Calculated properties

r²SCAN+U run on pyrochlore F₆Hg₂Ni₂O finished: absolute value of the nuclear quadrupole coupling constant of oxygen = 0.0037 MHz, maximum oxygen nuclear quadrupole resonance (NQR) frequency = 0.0011 MHz, electric field gradient (EFG) V_zz at fluorine nuclei = 5.37 ×10²¹ V/m², EFG asymmetry (F) = 0.67
DFT (r2SCAN) run on SnTiZn [Amm2] finished: PDOS(E_F) of titanium 3d orbitals per eV per atom of Ti = 0.99, PDOS(E_F) of zinc 3d orbitals per eV per atom of Zn = 0.009, PDOS(E_F) of tin 5s orbitals per eV per atom of Sn = 0.014, PDOS(E_F) of tin 5p orbitals per eV per atom of Sn = 0.14
r²SCAN with spin–orbit coupling run on WOCl₄ (tungsten tetrachloride oxide) [I4] finished: valence-band spin-splitting energy = 14 meV, conduction-band spin splitting Δ_c = 9 meV, coefficient α of the linear-in-k spin splitting in the conduction band = 0.15 eV Å
DFT (r2SCAN) run on Ti4CSb [C2/c] finished: cell volume per atom = 15.8 Å³ per atom
r²SCAN+U run on Au₂MgMnO₆ [C2/c] finished: B_0 = 98 GPa
DFT (PBEsol) run on Cl₆In₂RbTi [R3], biaxial ε_∥ = -0.75%, (0001) plane finished: D(E) averaged from about 0.2 eV below to about 0.2 eV above E_F = 0.660 states/eV per atom, near-E_F spin polarization = 100 %, maximum local spin moment = 0.873 Bohr magnetons, energy difference ΔE with respect to the unstrained lattice = 0.213 meV per atom, avg. in-plane stress (+ = tension) = -0.164 GPa
DFT (r2SCAN) run on Nd2Ni2Al [Immm], (101) surface, ending in half a plane of Ni over Nd finished: E_surf = 1.34 J m⁻²
DFT (r2SCAN) run on Cu₅Pd₄Ti [P1̄] finished: electric field gradient (EFG) V_zz at titanium nuclei = 2.21 ×10²¹ V/m², EFG asymmetry (Ti) = 0.23, absolute value of the nuclear quadrupole coupling constant of titanium = 13.2 MHz, maximum titanium nuclear quadrupole resonance (NQR) frequency = 2.82 MHz